{"compound": "BiLaO₂Te", "space_group": "I4mm, No. 107", "method": "r2SCAN + spin-orbit coupling", "remark": "The undoped crystal's own electrons and holes change the coefficient by 10 μV/K or more up to 10¹⁸ per cm³ at 600 K and up to 10¹⁹ at 900 K, and the second set's often at heavier doping and lower temperature too. Those values hang on the gap, and on giving electrons and holes the same relaxation time. r2SCAN usually makes a gap too narrow. HSE06 gives these bands a gap of 1.01 eV", "Seebeck coefficient α at 600 K without doping [μV/K]": -195, "Seebeck coefficient α at 900 K without doping [μV/K]": -56}
{"compound": "CsErS2", "space_group": "R-3m", "system": "at 300 K", "method": "r2SCAN+rVV10", "median mean free path of heat-carrying phonons [nm]": 29, "median group velocity vg of the heat carriers [km s⁻¹]": 1.9, "median lifetime of the phonons responsible for heat conduction [ps]": 13}
{"compound": "perovskite YGaO3", "space_group": "Pnma", "system": "(010) surface", "method": "r²SCAN", "surface energy σ [J/m^2]": 1.43}
{"compound": "monoclinic Ba₂MgO₇Si₂", "system": "CB electrons", "method": "HSE06 + spin-orbit coupling", "maximum PF/τ at 300 K [×10¹⁰ W/(m K² s)]": 2.8, "maximum PF/τ at 600 K [×10¹⁰ W/(m K² s)]": 7.4, "maximum PF/τ at 900 K [×10¹⁰ W/(m K² s)]": 13}
{"compound": "AsPSiZn", "space_group": "Cc, No. 9", "system": "carriers: electrons", "method": "a thermal average over PBEsol's bands (fitted to HSE06's, with spin-orbit coupling)", "electron conductivity mass m*c from the HSE06 band structure [m₀]": 0.360}
{"compound": "GdY2Sc3O6(O2)3", "space_group": "P1", "method": "r²SCAN", "density [g/cm^3]": 5.16, "decomposition energy ΔEd (compound minus competing phases) [meV/atom]": 74, "cohesive energy (E_coh) [eV per atom]": 6.37}
{"compound": "iron cobalt platinum nitride FeCo₂PtN", "space_group": "P4/mmm, No. 123", "method": "r²SCAN", "K0 [GPa]": 231}
{"compound": "Au-Zn compound Au₅Zn₂", "space_group": "C2/c, No. 15", "system": "(110) slab, slab thickness = 9.1 Å", "method": "HSE", "remark": "doubtful: it includes the strain energy of another functional's geometry", "surface energy σ [J/m^2]": 0.91}
{"compound": "pyrochlore Ge₂Lu₂O₇", "space_group": "Fd3̄m, No. 227", "system": "temperature: 600 K", "method": "r²SCAN", "wavenumber below which vibrational modes carry 50% of the heat current [cm-1]": 65, "wavenumber below which vibrational modes carry 90% of the heat current [cm-1]": 325}
{"compound": "zinc nickel vanadium oxide ZnNiVO₄", "space_group": "C222₁, No. 20", "method": "r2SCAN+U", "mean Bader charge on zinc atoms [e]": 1.35, "mean Bader charge on nickel atoms [e]": 1.32, "mean Bader charge on vanadium atoms [e]": 2.22, "mean Bader charge on oxygen atoms [e]": -1.22}
{"compound": "barium lanthanum cobalt oxide Ba₂LaCoO₆", "space_group": "Fm3̄m, No. 225", "system": "under biaxial strain of +2% in the (001) plane", "method": "r²SCAN", "remark": "doubtful", "E_strained − E_unstrained [meV/atom]": 9.848}
{"compound": "64.8SiO₂·23.5MgO·11.7P₂O₅ glass", "method": "r2SCAN+rVV10", "remark": "a learned potential made the glass; this method failed its lab check; its conductivities tend to be low", "κAF at 100 K [W m-1 K-1]": 0.432, "κAF at 150 K [W m-1 K-1]": 0.597, "κAF at 200 K [W m-1 K-1]": 0.710, "κAF at 250 K [W m-1 K-1]": 0.792, "κAF at 400 K [W m-1 K-1]": 0.935, "κAF at 500 K [W m-1 K-1]": 0.988}
{"compound": "rubidium gold titanium sulfide Rb₂Au₂TiS₄", "space_group": "P4₂/mcm, No. 132", "method": "r2SCAN+rVV10", "E_above_hull [meV/atom]": 44, "cohesive energy (E_coh) [eV per atom]": 4.00, "density [g/cm^3]": 5.48, "formation energy per atom including spin-orbit coupling [eV per atom]": -1.052}
{"compound": "Pt2TiO6", "space_group": "P42/mnm", "system": "(112) surface", "method": "r²SCAN", "surface energy σ [J/m^2]": 1.75}
{"compound": "tantalum antimonide Ta₅Sb₄", "space_group": "I4/m, No. 87", "method": "r²SCAN", "elastic constant C16 [GPa]": 7.2}
{"compound": "NbTa2W3", "space_group": "P4/mmm", "method": "r²SCAN", "density [g/cm^3]": 16.58, "average distance from each atom to its closest neighbor [Å]": 2.793, "lattice parameter a [Å]": 3.227, "lattice parameter c [Å]": 9.680, "average of the 8 shortest interatomic distances from the Nb site [Å]": 2.793}
{"compound": "TiV14Cr", "space_group": "Cmmm", "method": "r²SCAN", "V/N [Å³/atom]": 13.5}
{"compound": "Ti-Ni-Pt compound TiNi₅Pt₆", "space_group": "Cmmm, No. 65", "method": "r2SCAN + spin-orbit coupling", "magnetocrystalline anisotropy constant [MJ/m³]": 2.37, "magnetic anisotropy energy (MAE) [meV per magnetic atom]": 0.48, "magnetic anisotropy field HK [T]": 16, "magnetic hardness parameter": 4.64, "BH_max limit [kJ/m³]": 28, "spin magnetization [T]": 0.37}
{"compound": "RuMo3C2N2", "space_group": "P-3m1", "method": "HSE", "density of states N(E) averaged over approximately EF ± 0.2 eV [states/eV per atom]": 0.194}
{"compound": "magnesium silver antimonide MgAgSb", "space_group": "Pnma, No. 62", "method": "r²SCAN", "abs. cross section per particle volume (small sphere in water, 400–700 nm) [μm²/μm³]": 7.7, "abs. cross section per particle volume (small sphere in water, 700–1350 nm) [μm²/μm³]": 1.4}
{"compound": "titanium nickel silicide Ti₂Ni₉Si", "space_group": "P4/mmm, No. 123", "method": "r²SCAN", "K0 [GPa]": 222}
{"compound": "ordered Ge₀.₅Si₀.₅", "space_group": "P2₁, No. 4", "method": "r2SCAN shifted to the HSE06 gap", "index of refraction at 589 nm for light polarized 36° from the c-axis": 4.18, "b-axis refractive index at 589 nm": 4.19, "RI at 589 nm (vibration direction 36° from a)": 4.21}
{"compound": "baddeleyite (O₂Zr)", "system": "Ta(Zr)-Cl(O) pair", "method": "HSE", "remark": "the host may rearrange around Cl_O(+3)", "complex binding energy for (Cl(O)–Ta(Zr))[4+] formed from Cl(O)[3+] + Ta(Zr)[+] (positive if bound) [eV]": -0.54}
{"compound": "V-Pd compound VPd₇", "space_group": "I4/mmm, No. 139", "method": "GFN1-xTB (tight binding)", "K0 [GPa]": 144}
{"compound": "CoO₇Si₂Sr₂", "space_group": "P4̄2₁m, No. 113", "method": "HSE", "theoretical Eg [eV]": 4.52}
{"compound": "As₂BZr₆", "space_group": "P6̄2m, No. 189", "method": "r²SCAN", "bare plasma frequency ωpl [eV]": 2.28, "square root of the mean-square Fermi velocity [×10⁵ m/s]": 4.10, "electrical resistivity times electron MFP [×10⁻¹⁶ Ω m²]": 40.1, "plasma frequency along the direction where it is lowest [eV]": 1.30, "max. plasma freq. [eV]": 3.50, "ρλ product along the best axis [×10⁻¹⁶ Ω m²]": 17.6}
{"compound": "Co₂NiRu₃TiW", "space_group": "I2₁2₁2₁, No. 24", "system": "under 8 GPa", "method": "GGA-PBEsol", "theoretical Eg [eV]": 0.00}
{"compound": "MnO₅S", "space_group": "C2/c, No. 15", "method": "r2SCAN+U", "energy separation to the next valence band of the same spin [eV]": 0.00}
{"compound": "Rh-Ir-Pt compound Rh₇IrPt₄", "space_group": "P3̄m1, No. 164", "method": "r²SCAN", "bare plasma frequency ωpl [eV]": 7.21, "square root of the mean-square Fermi velocity [×10⁵ m/s]": 4.45, "electrical resistivity times electron MFP [×10⁻¹⁶ Ω m²]": 4.61, "plasma frequency along the direction where it is lowest [eV]": 5.59, "max. plasma freq. [eV]": 7.90, "ρλ product along the best axis [×10⁻¹⁶ Ω m²]": 3.88}
{"compound": "cadmium gallium oxide CdGa₂O₄", "space_group": "Imma, No. 74", "method": "r²SCAN", "elastic shear modulus [GPa]": 71.9, "E [GPa]": 191}
{"compound": "Pa-Au compound PaAu₂", "space_group": "P6/mmm, No. 191", "system": "(101̄1) slab", "method": "r2SCAN+rVV10", "surface energy σ [J/m^2]": 1.69}
{"compound": "YWC2", "space_group": "Pnma", "method": "r²SCAN", "DOS at EF [per eV per atom]": 0.28}